At the RPA+ on r2SCAN's orbitals level, migration of the F_O–V_O pair in monoclinic ZrO2 (singly positive) (remark: this method missed its lab check) shows a migration barrier (within the (1 0 0) plane) of 2.57 eV.